formula, symmetry, theory, result
NaSc3Sb2O8, P-3m1, r²SCAN+rVV10, conventional cell volume (Z = 1) 231.8 Å³; volume per atom 16.56 Å³
Tl2SeBr2Cl4, I4/m, r²SCAN+rVV10, conventional cell volume 494.5 Å³; number of atoms in the cell 18
NiB2, Pmmn, DFT-PBE, conventional cell volume 48.06 Å³; number of atoms in the cell 6
BeZn2SSe2, Imm2, DFT-PBEsol, conventional cell volume (Z = 2) 233.4 Å³